We ran GGA-PBE on zinc-blende BP (F-43m) and found that its cell volume (8 atoms) is 93.97 Å³.
We ran PET-OMat-S (machine-learned potential) on BaSr₄Y₄ (I4/mmm) and found that its cell volume (18 atoms) is 768.2 Å³ and its volume per atom is 42.68 Å³.
We ran GGA-PBEsol on Mo₃W₃Ir₄Ni₂ (Imm2) and found that its cell volume is 340.4 Å³, its number of formula units Z is 2 and its volume per atom is 14.18 Å³.
When Rb₃TbHo₂O₆ (C2/m) is calculated with r²SCAN, the cell volume (24 atoms) is 407.3 Å³ and the volume per atom is 16.97 Å³.
When BiFeO₃ (R3m) is calculated with PET-OMat-S (machine-learned potential), the cell volume (hexagonal axes) is 202.5 Å³ and the number of formula units Z is 3.
We ran r2SCAN+rVV10 on PbLaFeSnO₆ (Pc) (remark: not the ground state) and found that its cell volume is 255.9 Å³, its number of formula units Z is 2 and its volume per atom is 12.80 Å³.
When Fe5O6F2 (Imm2) is calculated with r²SCAN, the cell volume (26 atoms) is 296.7 Å³.
We ran GGA-PBEsol on Hf2CuGe2 (C2/m) and found that its cell volume is 328.3 Å³, its number of atoms in the cell is 20 and its volume per atom is 16.41 Å³.
We ran r²SCAN on Ba₂BO₃Cl (P3̄m1) and found that its cell volume is 280.5 Å³, its number of formula units Z is 2 and its volume per atom is 20.04 Å³.
We ran GGA-PBE on SnBi (P6₃/mmc) and found that its cell volume is 130.6 Å³ and its number of formula units Z is 2.
When Nd₂S₂Te (P3̄m1) is calculated with SevenNet-0 (machine-learned potential), the cell volume (Z = 1) is 145.6 Å³.
We ran r²SCAN on LaFe2Al3 (Cmcm) and found that its cell volume (24 atoms) is 432.0 Å³ and its volume per atom is 18.00 Å³.